1. lanthanum platinum germanide La2PtGe6 [C2/m, no. 12]: DFT-r2SCAN nearest neighbours (Ge–Ge) 2.49 Å, nearest neighbours (Pt–Ge) 2.55 Å, nearest neighbours (La–Ge) 3.13 Å
2. LiCr2TiSe6 [P-3m1]: r2SCAN+rVV10 nearest neighbours (Cr–Se) 2.48 Å, nearest neighbours (Ti–Se) 2.56 Å, nearest neighbours (Li–Se) 2.69 Å
3. Sc2InIO8 [Cmmm, no. 65]: DFT-r2SCAN nearest neighbours (I–O) 1.88 Å, nearest neighbours (Sc–O) 2.01 Å, nearest neighbours (In–O) 2.05 Å
4. barium copper arsenide BaCu2As2 [P4/mmm, no. 123]: DFT-r2SCAN nearest neighbours (Cu–As) 2.47 Å, nearest neighbours (Ba–As) 3.36 Å
5. C8H14N4S [P-1, no. 2]: r2SCAN+rVV10 nearest neighbours (H–N) 1.03 Å, nearest neighbours (C–H) 1.09 Å, nearest neighbours (C–N) 1.29 Å, nearest neighbours (C–S) 1.68 Å
6. francium lithium magnesium sulfide FrLiMgS2 [I-4m2, no. 119]: r2SCAN+rVV10 nearest neighbours (Li–S) 2.46 Å, nearest neighbours (Mg–S) 2.46 Å, nearest neighbours (Fr–S) 3.74 Å
7. Sr6P3F [Cmc21, no. 36]: r2SCAN+rVV10 nearest neighbours (Sr–F) 2.46 Å, nearest neighbours (Sr–P) 3.02 Å
8. NdPaN2Se [I4mm]: DFT-r2SCAN nearest neighbours (Pa–N) 2.18 Å, nearest neighbours (Nd–N) 2.39 Å, nearest neighbours (Nd–Se) 3.37 Å